| Formula | Space group | Theory | Remark | P type limit above valence band [eV] | N type limit below conduction band [eV] |
|---|---|---|---|---|---|
| RbNa2BO3 | Pmmn, no. 59 | r²SCAN with HSE06 band edges | only lower bounds | -0.43 | 0.71 |